Calculated properties

## In$_{2}$V$_{0.375}$Ti$_{0.625}$O$_{5}$ (space group Pna2$_{1}$), substitutionally disordered alloy
r2SCAN+U results
enthalpy of mixing: 0.1 meV/atom
regular solution parameter Ω: 0.003 eV per shared site
net magnetic spin moment μ$_{spin}$: 0.05 μB/atom
density ρ: 6.29 g/cm³
volume expansion relative to Vegard's rule: 0.0 %

## CoRhSi (space group Pnma), substitutionally disordered alloy
r2SCAN meta-GGA results
enthalpy of mixing: 23.6 meV/atom
regular solution parameter Ω: 0.142 eV per shared site
net magnetic spin moment μ$_{spin}$: 0.40 μB/atom
density ρ: 8.72 g/cm³
volume expansion relative to Vegard's rule: 2.8 %

## La$_{2}$Cu$_{0.5}$Pd$_{0.5}$O$_{4}$ (space group I4/mmm), substitutionally disordered alloy
r2SCAN meta-GGA results
enthalpy of mixing: -6.0 meV/atom
regular solution parameter Ω: -0.167 eV per shared site
net magnetic spin moment μ$_{spin}$: 0.00 μB/atom
density ρ: 6.89 g/cm³
volume expansion relative to Vegard's rule: 0.6 %

## Sc2.5Mn2.5Ge3 (space group P63/mcm), random alloy
r2SCAN meta-GGA results
enthalpy of mixing: 44.8 meV/atom
regular solution parameter Ω: 0.287 eV per shared site
net magnetic spin moment μ$_{spin}$: 1.15 μB/atom
density ρ: 5.44 g/cm³
volume expansion relative to Vegard's rule: 5.8 %